Calculated properties

## Mg8Au2Ga3 in No. 65
r²SCAN results
bare Drude plasma energy: 4.94 eV
smallest principal value of unscreened ħω_p: 4.43 eV
position of the lowest plasmon resonance: 11.35 eV
localised surface plasmon Q factor (−ε1/ε2) for 633 nm light: 1.2
αs (opaque sample): 24 %
luminous transmittance T_lum for a 10 nm thin film: 25 %

## Ba2CaPd3Bi4 in P-4m2
r²SCAN+rVV10 results
bare Drude plasma energy: 3.03 eV
smallest principal value of unscreened ħω_p: 1.54 eV
position of the lowest plasmon resonance: 11.45 eV
αs (opaque sample): 51 %
luminous transmittance T_lum for a 10 nm thin film: 45 %
spectral extent of optical hyperbolicity: 0.00 eV

## Ta5B6 in Cmmm
r²SCAN results
bare Drude plasma energy: 5.28 eV
smallest principal value of unscreened ħω_p: 5.06 eV
position of the lowest plasmon resonance: 23.72 eV
localised surface plasmon Q factor (−ε1/ε2) for 633 nm light: 0.09
αs (opaque sample): 40 %
luminous transmittance T_lum for a 10 nm thin film: 24 %

## Ba2Pd2Ag in No. 71
r²SCAN results
bare Drude plasma energy: 3.23 eV
smallest principal value of unscreened ħω_p: 2.29 eV
position of the lowest plasmon resonance: 7.09 eV
αs (opaque sample): 53 %
luminous transmittance T_lum for a 10 nm thin film: 38 %
spectral extent of optical hyperbolicity: 0.00 eV

## YMg5Sn6 in No. 12
r²SCAN results
bare Drude plasma energy: 5.43 eV
smallest principal value of unscreened ħω_p: 3.13 eV
position of the lowest plasmon resonance: 12.94 eV
localised surface plasmon Q factor (−ε1/ε2) for 633 nm light: 0.29
αs (opaque sample): 30 %
luminous transmittance T_lum for a 10 nm thin film: 18 %

## MgHf2Pt2 in No. 127
r²SCAN results
bare Drude plasma energy: 3.92 eV
smallest principal value of unscreened ħω_p: 3.20 eV
position of the lowest plasmon resonance: 14.55 eV
localised surface plasmon Q factor (−ε1/ε2) for 633 nm light: 0.05
αs (opaque sample): 41 %
luminous transmittance T_lum for a 10 nm thin film: 29 %

## Y6Sb2Te3S in No. 12
r²SCAN+rVV10 results
bare Drude plasma energy: 2.46 eV
smallest principal value of unscreened ħω_p: 1.80 eV
position of the lowest plasmon resonance: 15.74 eV
αs (opaque sample): 58 %
luminous transmittance T_lum for a 10 nm thin film: 56 %
spectral extent of optical hyperbolicity: 0.00 eV

## La3Mg2Ga in No. 65
r²SCAN results
bare Drude plasma energy: 2.48 eV
smallest principal value of unscreened ħω_p: 2.00 eV
position of the lowest plasmon resonance: 10.70 eV
localised surface plasmon Q factor (−ε1/ε2) for 633 nm light: 0.25
αs (opaque sample): 39 %
luminous transmittance T_lum for a 10 nm thin film: 23 %

## Ga2Al2Sn in No. 139
r²SCAN results
bare Drude plasma energy: 7.15 eV
smallest principal value of unscreened ħω_p: 6.01 eV
position of the lowest plasmon resonance: 14.14 eV
localised surface plasmon Q factor (−ε1/ε2) for 633 nm light: 0.70
αs (opaque sample): 20 %
luminous transmittance T_lum for a 10 nm thin film: 7 %

## Ba3Au4Zn7 in C2/m
r²SCAN results
bare Drude plasma energy: 3.51 eV
smallest principal value of unscreened ħω_p: 2.46 eV
position of the lowest plasmon resonance: 8.32 eV
localised surface plasmon Q factor (−ε1/ε2) for 633 nm light: 0.48
αs (opaque sample): 36 %
luminous transmittance T_lum for a 10 nm thin film: 29 %

## Zr2NiPd in Amm2
r²SCAN results
bare Drude plasma energy: 3.57 eV
smallest principal value of unscreened ħω_p: 3.17 eV
position of the lowest plasmon resonance: 14.00 eV
αs (opaque sample): 42 %
luminous transmittance T_lum for a 10 nm thin film: 24 %
spectral extent of optical hyperbolicity: 0.00 eV

## ErZnGa in No. 186
r²SCAN results
bare Drude plasma energy: 2.63 eV
smallest principal value of unscreened ħω_p: 1.62 eV
position of the lowest plasmon resonance: 14.21 eV
localised surface plasmon Q factor (−ε1/ε2) for 633 nm light: 0.31
αs (opaque sample): 44 %
luminous transmittance T_lum for a 10 nm thin film: 24 %